In2MgSe2S2 (R-3m, No. 166) / r2SCAN+rVV10 / unit cell volume (hexagonal axes, 21 atoms) 535.7 Å³